Crystal	Symmetry	Case	Theory	Remark	Result
SrWF5	C2/c	-	hybrid DFT (HSE06)	-	ion-clamped dielectric constant 2.16; refr. index 1.47; Δn 0.020; sub-bandgap reflectance 0.036; electronic part of the polarisability (αel) 8.22 Å³ per formula unit
Sr2MgSb2	Cmc21	-	r²SCAN+rVV10 and r²SCAN	-	frequency of the most intense IR-active phonon 136 1/cm; intensity of the strongest infrared line 223 km/mol; ΣI_IR 1140 km/mol; highest polar longitudinal optical phonon frequency 272 1/cm
Ti(0001)/Ba3MgNb2O9(0001) junction	-	-	r²SCAN+rVV10	-	closest atomic contact across the interface 1.96 Å; interfacial dipole energy 3.83 eV
Fe2Ti2O7	Cm	-	r²SCAN+U	-	enthalpy of formation -2.4 eV/atom
Na3RhH6	Pnma	-	DFT (r2SCAN)	-	calculated minimum direct energy gap 3.48 eV
Ba8PbGeP2	P4/mmm	1 + 1 superlattice	r²SCAN+SOC	doubtful: it includes the strain energy of another functional's geometry	enthalpy of formation -0.8 eV/atom
Hf2Zr2Pd	C2/m	-	DFT (r2SCAN)	-	elastic stiffness constant C44 47.8 GPa; elastic stiffness constant C55 34.0 GPa; elastic stiffness constant C66 54.8 GPa; elastic stiffness constant C15 27.1 GPa; elastic stiffness constant C25 0.0 GPa; elastic stiffness constant C35 -21.3 GPa
ordered BiTe0.5S0.5	R3m	-	DFT (r2SCAN)	without LO-TO splitting	top zone-centre optical mode 137 1/cm